{"formula": "Zr5Ti3Pd2Au2", "sg": "Imm2", "xc": "HSE06", "unit-cell volume [Å³]": 457.7, "number of formula units Z": 2}